Simulation summary

compound, space group, method, result
CaLaCrTaO6, Pc, r2SCAN+U, average spin moment ms per Cr site including the moments it induces 4 Bohr magnetons
MgMnB4, Cmmm, r2SCAN, average spin moment ms per Mn site including the moments it induces 1.64 Bohr magnetons
Li4Ni3Mn(PO4)4, Pm, r2SCAN+U, average spin moment ms per Mn site including the moments it induces 5 Bohr magnetons
Cu3CdTi4O12, Im-3, r2SCAN+U, average spin moment ms per Cu site including the moments it induces 1 Bohr magnetons